Calculated properties

K4PdP2Br2 (space group Ima2, #46) | r2SCAN+rVV10 | density 2.91 g/cm³ | cohesive energy 3.20 eV/atom